Simulation summary

Compound & Space group & Theory & E$_f$ [eV per atom] \\
\hline
rhombohedral ordered Mg$_{0.5}$Zn$_{0.5}$O & R$\bar{3}$m, #166 & r²SCAN & -2.30 \\